Compound & Symmetry & System & Theory & Remark & Result \\
\hline
L12 Al₃Ti & Pm3̄m & biaxially strained by -0.5% in the (001) plane & PBEsol+DMFT & - & maximum long-time d-shell magnetic moment in the paramagnetic phase 0.161 μ_B; largest instantaneous d-electron local moment 1.654 μ_B; m*/m_band 1.127 \\
MnSr₂SeO₆ & I4/m & - & PBEsol+DMFT & not the ground state & maximum long-time d-shell magnetic moment in the paramagnetic phase 3.173 μ_B; largest instantaneous d-electron local moment 3.370 μ_B \\
CuO & P4₂/mmc & - & PBEsol+DMFT & - & maximum long-time d-shell magnetic moment in the paramagnetic phase 0.830 μ_B; largest instantaneous d-electron local moment 0.936 μ_B \\
Pt7Ni & Fm-3m & - & PBEsol+DMFT & - & maximum long-time d-shell magnetic moment in the paramagnetic phase 0.776 μ_B; largest instantaneous d-electron local moment 1.052 μ_B \\
FeCaSrBaO₆ & F4̄3m & - & PBEsol+DMFT & - & maximum long-time d-shell magnetic moment in the paramagnetic phase 2.652 μ_B; largest instantaneous d-electron local moment 2.961 μ_B \\
Co7Sn & Fm-3m & on the lattice of Pd7Sn & PBEsol+DMFT & - & maximum long-time d-shell magnetic moment in the paramagnetic phase 1.927 μ_B; largest instantaneous d-electron local moment 2.007 μ_B \\
MoVS₂Se₂ & R3m & biaxially strained by -0.8% in the (0001) plane & PBEsol+DMFT & - & maximum long-time d-shell magnetic moment in the paramagnetic phase 0.502 μ_B; largest instantaneous d-electron local moment 1.840 μ_B; m*/m_band 1.474 \\
InRhIrTi & I4̄m2 & - & PBEsol+DMFT & - & maximum long-time d-shell magnetic moment in the paramagnetic phase 0.081 μ_B; largest instantaneous d-electron local moment 1.520 μ_B; m*/m_band 1.100 \\
ordered Hf₁.₅Ti₀.₅CGe & P3m1 & - & PBEsol+DMFT & - & maximum long-time d-shell magnetic moment in the paramagnetic phase 0.081 μ_B; largest instantaneous d-electron local moment 1.554 μ_B \\
NiCa₃O₄ & R3̄c & - & PBEsol+DMFT & - & maximum long-time d-shell magnetic moment in the paramagnetic phase 1.859 μ_B; largest instantaneous d-electron local moment 1.905 μ_B \\
BaNiO2 & P3121 & - & PBEsol+DMFT & - & maximum long-time d-shell magnetic moment in the paramagnetic phase 1.873 μ_B; largest instantaneous d-electron local moment 1.911 μ_B \\
Nb2Fe3Co & P63/mmc & at 4 GPa & PBEsol+DMFT & - & maximum long-time d-shell magnetic moment in the paramagnetic phase 0.566 μ_B; largest instantaneous d-electron local moment 1.875 μ_B; m*/m_band 1.578 \\